Computed values

* Al3Ge2O14SbSr3 (space group P321), manganese-for-antimony substitution: r2SCAN with HSE06 band edges (remark: further charges may be stable) zero phonon line (electron capture at charge 0) 3.98 eV, relaxation energy (electron capture at charge 0) 0.70 eV, mean phonon energy (electron capture at charge 0) 82 meV, lower bound on the Huang Rhys factor (electron capture at charge 0) 8.5, classical barrier to nonradiative capture (electron capture at charge 0) 3.84 eV, emission peak if radiative (electron capture at charge 0) 3.28 eV
* Au2BaO4 (space group I4_1/a), chlorine-for-oxygen substitution: r2SCAN with HSE06 band edges (remark: further charges may be stable) zero phonon line (hole capture at charge 0) 2.15 eV, relaxation energy (hole capture at charge 0) 0.38 eV, mean phonon energy (hole capture at charge 0) 52 meV, lower bound on the Huang Rhys factor (hole capture at charge 0) 7.4, classical barrier to nonradiative capture (hole capture at charge 0) 2.04 eV, emission peak if radiative (hole capture at charge 0) 1.77 eV
* TlCd(NO2)3 (space group R3), Cd on Tl's site: r2SCAN with HSE06 band edges zero phonon line (hole capture at charge 0) 2.59 eV, relaxation energy (hole capture at charge 0) 1.29 eV, mean phonon energy (hole capture at charge 0) 44 meV, classical barrier to nonradiative capture (hole capture at charge 0) 0.33 eV, emission peak if radiative (hole capture at charge 0) 1.31 eV, emission width at 300 K (hole capture at charge 0) 0.67 eV
* Sr2InTaO6 (space group P21/c), Sr vacancy: r2SCAN with HSE06 band edges zero phonon line (electron capture at charge -1) 4.52 eV, relaxation energy (electron capture at charge -1) 1.29 eV, mean phonon energy (electron capture at charge -1) 48 meV, lower bound on the Huang Rhys factor (electron capture at charge -1) 27.2, classical barrier to nonradiative capture (electron capture at charge -1) 2.01 eV, emission peak if radiative (electron capture at charge -1) 3.23 eV